Q: What does r2SCAN give for CsCl-type NdTl?
A: The states at the Fermi level per eV per atom of its element (Nd 5d) is 0.94, the states at the Fermi level per eV per atom of its element (Tl 6s) is 0.031 and the states at the Fermi level per eV per atom of its element (Tl 6p) is 0.21.